Calculated properties

r2SCAN+rVV10 with HSE06 band edges predicts that rhombohedral RbSmSe2 (10-14) on a rhombohedral GeTe (11-20) substrate (remark: 4f levels left out) has a VBO (RbSmSe2 relative to GeTe) of -1.04 eV and a CBO (RbSmSe2 relative to GeTe) of 0.771 eV.